r²SCAN+rVV10 gives Al(OH)2I·2H2O (space group C2/c) a Vzz at the Al nucleus of -1.50 ×10²¹ V/m², a quadrupole asymmetry parameter for aluminum of 0.52, a magnitude of the Al quadrupole coupling constant of 5.30 MHz, a highest-frequency Al NQR line of 1.52 MHz, a Vzz at the I nucleus of 5.37 ×10²¹ V/m² and a quadrupole asymmetry parameter for iodine of 0.65.
DFT (r2SCAN) predicts that Ti2IrAl3 (space group P6_3/mmc, hexagonal) has an incompressibility of 152 GPa.
r²SCAN with HSE06 band edges predicts that Mn on Mg's site in K2MgH4 (space group I4/mmm) (in equilibrium with the phases into which the crystal would decompose) has a formation energy in the +3 charge state with the Fermi level at the valence band maximum of -2.68 eV, a formation energy in the +2 charge state with the Fermi level at the valence band maximum of -1.60 eV, a formation energy in the -1 charge state with the Fermi level at the valence band maximum of 5.30 eV and a formation energy in the -2 charge state with the Fermi level at the valence band maximum of 10.60 eV.
hybrid DFT (HSE06) gives Cs3CdGaO4 (space group P2_12_12_1, orthorhombic) a theoretical Eg (direct) of 3.56 eV, a density of 5.21 g/cm³ and an energy above the convex hull of competing phases of -30 meV per atom.
hybrid DFT (HSE06) gives N-site C in sinoite (Si2N2O) a charge-state transition level (1+/0) referenced to the VBM of 0.13 eV, a donor ionization energy (1+/0) of 6.48 eV, an acceptor ionization energy (0/1-) of 2.68 eV and a charge-state transition level (0/1-) under the CBM of 3.92 eV.
r²SCAN+U+rVV10 gives K2NaCrCl6 (space group Fm-3m, cubic) a T_MFA of 3.4 K, a θCW of -10 K, a magnon bandwidth W of 1.2 meV and a max. magnon speed of 0.89 km/s.
SCAN gives K2Ba2GaBO6 (space group Cm, monoclinic) a theoretical Eg of 2.86 eV.
r²SCAN+U gives WBO3 (space group R-3c, rhombohedral) a density of 7.89 g/cm³ and an energy above the convex hull of competing phases of 32 meV per atom.